{"formula": "La3(TeO6)(BO3)", "sg": "P63", "xc": "r²SCAN", "phonon contribution to the entropy (T = 50 K) [J/(mol K)]": 21, "phonon contribution to the entropy (T = 100 K) [J/(mol K)]": 78, "phonon contribution to the entropy (T = 200 K) [J/(mol K)]": 192, "phonon contribution to the entropy (T = 298 K) [J/(mol K)]": 286, "phonon contribution to the entropy (T = 600 K) [J/(mol K)]": 489, "phonon contribution to the entropy (T = 1000 K) [J/(mol K)]": 657}
{"formula": "Ag2 Ge1 Te4 Zn1", "sg": "I-4", "xc": "r2SCAN+rVV10", "phonon contribution to the entropy (T = 50 K) [J/(mol K)]": 76.0, "phonon contribution to the entropy (T = 100 K) [J/(mol K)]": 164.8, "phonon contribution to the entropy (T = 200 K) [J/(mol K)]": 284.8, "phonon contribution to the entropy (T = 298 K) [J/(mol K)]": 360.8, "phonon contribution to the entropy (T = 600 K) [J/(mol K)]": 497.6, "phonon contribution to the entropy (T = 1000 K) [J/(mol K)]": 599.2}
{"formula": "O14 Rh1 Si2 Sr8", "sg": "C2", "xc": "r²SCAN", "phonon contribution to the entropy (T = 50 K) [J/(mol K)]": 52, "phonon contribution to the entropy (T = 100 K) [J/(mol K)]": 178, "phonon contribution to the entropy (T = 200 K) [J/(mol K)]": 408, "phonon contribution to the entropy (T = 298 K) [J/(mol K)]": 590, "phonon contribution to the entropy (T = 600 K) [J/(mol K)]": 968, "phonon contribution to the entropy (T = 1000 K) [J/(mol K)]": 1272}
{"formula": "Fe2 O6 W1", "sg": "Pbcn", "xc": "r2SCAN+U", "phonon contribution to the entropy (T = 50 K) [J/(mol K)]": 7.2, "phonon contribution to the entropy (T = 100 K) [J/(mol K)]": 33.3, "phonon contribution to the entropy (T = 200 K) [J/(mol K)]": 98.1, "phonon contribution to the entropy (T = 298 K) [J/(mol K)]": 158.4, "phonon contribution to the entropy (T = 600 K) [J/(mol K)]": 291.6, "phonon contribution to the entropy (T = 1000 K) [J/(mol K)]": 400.5}
{"formula": "SrCrF4", "sg": "I4/mcm", "xc": "r2SCAN+U", "phonon contribution to the entropy (T = 50 K) [J/(mol K)]": 13.2, "phonon contribution to the entropy (T = 100 K) [J/(mol K)]": 46.8, "phonon contribution to the entropy (T = 200 K) [J/(mol K)]": 111.0, "phonon contribution to the entropy (T = 298 K) [J/(mol K)]": 160.2, "phonon contribution to the entropy (T = 600 K) [J/(mol K)]": 257.4, "phonon contribution to the entropy (T = 1000 K) [J/(mol K)]": 331.8}
{"formula": "NaYRuH6", "sg": "F-43m", "xc": "r²SCAN", "phonon contribution to the entropy (T = 50 K) [J/(mol K)]": 6.3, "phonon contribution to the entropy (T = 100 K) [J/(mol K)]": 28.8, "phonon contribution to the entropy (T = 200 K) [J/(mol K)]": 72.9, "phonon contribution to the entropy (T = 298 K) [J/(mol K)]": 110.7, "phonon contribution to the entropy (T = 600 K) [J/(mol K)]": 205.2, "phonon contribution to the entropy (T = 1000 K) [J/(mol K)]": 297.0}
{"formula": "Ba2 Cl1 P1", "sg": "R-3m", "xc": "r2SCAN+rVV10", "phonon contribution to the entropy (T = 50 K) [J/(mol K)]": 26.8, "phonon contribution to the entropy (T = 100 K) [J/(mol K)]": 70.8, "phonon contribution to the entropy (T = 200 K) [J/(mol K)]": 130.4, "phonon contribution to the entropy (T = 298 K) [J/(mol K)]": 168.4, "phonon contribution to the entropy (T = 600 K) [J/(mol K)]": 236.8, "phonon contribution to the entropy (T = 1000 K) [J/(mol K)]": 287.6}
{"formula": "Ra2PbO4", "sg": "I4/mmm", "xc": "r²SCAN", "phonon contribution to the entropy (T = 50 K) [J/(mol K)]": 32.9, "phonon contribution to the entropy (T = 100 K) [J/(mol K)]": 85.4, "phonon contribution to the entropy (T = 200 K) [J/(mol K)]": 168.7, "phonon contribution to the entropy (T = 298 K) [J/(mol K)]": 227.5, "phonon contribution to the entropy (T = 600 K) [J/(mol K)]": 342.3, "phonon contribution to the entropy (T = 1000 K) [J/(mol K)]": 429.1}